compound	space group	method	result
Ra₂PtScO₆	No. 225	DFT-r2SCAN	highest NQR line (O) 2.21 MHz
RbBaCoH₆	No. 216	DFT-r2SCAN	highest NQR line (H) 0.052 MHz